DFT results

Ca₂Ge₄RhZn₃ (P-4m2, tetragonal) / r2SCAN meta-GGA / g(EF) 0.36 per eV per atom
Mn3Sn2 (R-3m) / r2SCAN meta-GGA / g(EF) 0.67 per eV per atom
TiW3P4 (Pm) / r2SCAN meta-GGA / g(EF) 0.51 per eV per atom
Cr₂O₈TaZr (Cmmm, orthorhombic) / r²SCAN+U / g(EF) 0.26 per eV per atom
Fe₂Pd₃Pt₄ (C2/m, monoclinic) / r2SCAN meta-GGA / g(EF) 0.71 per eV per atom
YNiSi3 (I4mm) / r2SCAN meta-GGA / g(EF) 0.25 per eV per atom
GaY₃ (Immm, orthorhombic) / r2SCAN meta-GGA / g(EF) 0.83 per eV per atom
AgInTe₃Ti (P2₁/m, monoclinic) / r²SCAN+rVV10 / g(EF) 0.098 per eV per atom
GePd₂SiSr (I4mm, tetragonal) / r2SCAN meta-GGA / g(EF) 0.54 per eV per atom
Ba₂CaPt (Pnna, orthorhombic) / r2SCAN meta-GGA / g(EF) 0.43 per eV per atom
Hf3Te4S2 (P3m1) / r²SCAN+rVV10 / g(EF) 0.11 per eV per atom
PtRhO4 (P2/m) / r2SCAN meta-GGA / g(EF) 0.37 per eV per atom
AgAlSc (P-6m2, hexagonal) / r2SCAN meta-GGA / g(EF) 0.63 per eV per atom
AlScTi₂ (Cmcm, orthorhombic) / r2SCAN meta-GGA / g(EF) 0.76 per eV per atom
MnN₄SrZr₂ (Cmcm, orthorhombic) / r2SCAN meta-GGA / g(EF) 0.16 per eV per atom
GaLa₃Zn₂ (P4/mmm, tetragonal) / r2SCAN meta-GGA / g(EF) 0.97 per eV per atom
GaSe₅Sr₂Te (Cmc2₁, orthorhombic) / r²SCAN+rVV10 / g(EF) 0.074 per eV per atom
Ba₂Bi₄In₃ (Cmce, orthorhombic) / r²SCAN+rVV10 / g(EF) 0.43 per eV per atom
Cr2VTe4 (Cm) / r2SCAN meta-GGA / g(EF) 0.39 per eV per atom
Sc6MoBi2 (P-62m) / r2SCAN meta-GGA / g(EF) 0.37 per eV per atom
In₄MgPt (I4/mcm, tetragonal) / r2SCAN meta-GGA / g(EF) 0.39 per eV per atom
Al₂BaCu₂ (I4/mmm, tetragonal) / r2SCAN meta-GGA / g(EF) 0.49 per eV per atom
Ca2Pd9Sn3 (Cmcm) / r2SCAN meta-GGA / g(EF) 0.42 per eV per atom
AuCuPdTi (I-4m2, tetragonal) / r2SCAN meta-GGA / g(EF) 0.50 per eV per atom